Calculated properties

1. InAg2Mg in Fm-3m: DFT-PBE E_f -0.16 eV per atom
2. Ba2Au3Ge5 in Ibam: DFT (r2SCAN) D_calc 8.97 g/cm³, cohesive energy (E_coh) 3.87 eV per atom, density of states at the Fermi level 0.308 per eV per atom
3. Al2Au2Sr in P4/nmm: DFT-PBE cell volume per atom 21.7 Å3/atom
4. double perovskite AgCs2AsCl6: HSE06+D3 computed smallest direct gap 3.25 eV, D_calc 3.98 g/cm³, E_compound − E_competing phases 8 meV atom⁻¹
5. NaAuAl in Pnma: DFT (r2SCAN) E_f -0.40 eV per atom
6. CuGaO2 with 35% CuScO2, doped with 10^17.7 cm⁻³ Na, grown at 650 °C with anion share 0.5 and copper share 0.6 and 10^0 bar of hydrogen, annealed at 500 °C: r2SCAN (remark: hydrogen from H2 or its compound with the anion, whichever gives it the lower chemical potential) log10(compensating charge concentration [cm^-3]) 12.9
7. wolframite-type MoNiO4: r2SCAN+U net magnetization 0.00 μB/atom
8. white tin (Sn): DFT-PBEsol unit-cell edge length a 5.828 angstrom, unit cell dimension c 3.162 angstrom, D_calc 7.340 g/cm³, mean NN distance 3.019 angstrom [expt.: a = 5.831, c = 3.182 Å (β), density = 7.3 g/cm³ (white tin, 293 K)]
9. Ti2AlO5 in Cmcm: DFT (r2SCAN) highest magnetic moment on any atom 0.34 μ_B, μ_0M_s 0.13 T, absolute spin polarisation at the Fermi level 100 %, energy change from FM to the most stable non-FM ordering 5 meV per magnetic atom
10. epsilon-TiO, (10-10) surface, t_film = 11.4 Å: DFT (LDA) mean NN distance 1.987 angstrom, height difference between the highest and lowest nuclei in the film 9.580 angstrom, shortest interatomic distance d_min 1.947 angstrom
11. ZrCl3 in Pnna: r2SCAN+rVV10 D_calc 3.42 g/cm³, E_compound − E_competing phases 38 meV atom⁻¹, cohesive energy (E_coh) 4.56 eV per atom [expt.: ZrCl3 (phase not stated): density = 3.05 g/cm³]
12. BeOs5W2B2 in P4/mbm: time-dependent r2SCAN energy of the dominant peak in the electron energy-loss spectrum from time-dependent DFT 28.7 eV
13. FeMgP in P-62m: DFT (r2SCAN) net magnetization 0.00 μB/atom
14. delafossite InAgO2: SCAN me* 0.32 m_0
15. SnLi3C2 in Imm2: HSE06@PBE computed Eg (direct) 1.377 eV
16. Zn2GaSbN4 in Pc: DFT (r2SCAN) E_f -0.17 eV per atom
17. PtNa2O2 in Immm, (010) surface, t_film = 7.0 Å: DFT-PBE work function φ 3.08 eV
18. MgO4H2 in P21/c: hybrid DFT (HSE06) computed bandgap 5.42 eV
19. TlLaS2 in R-3m: r2SCAN+rVV10 cell volume per atom 28.8 Å3/atom
20. PtI3Cl in Cc: hybrid DFT (HSE06) computed smallest direct gap 1.34 eV
21. PtSSe in P21/m, 2D slab, 2L: PBE+D3(BJ) energy of cleavage 0.63 J/m^2
22. CrCoLa2O6 in R-3: r2SCAN+U D_calc 7.04 g/cm³, E_compound − E_competing phases -2 meV atom⁻¹
23. Ti2GeO6 in C2: hybrid DFT (HSE06) computed bandgap 5.06 eV
24. defect chalcopyrite Ga2ZnTe4: r2SCAN with spin-orbit coupling linear spin-splitting coefficient at the valence band maximum (r2SCAN) 0.11 eV Å, ΔE_valley (VBM, r2SCAN) 0.000 meV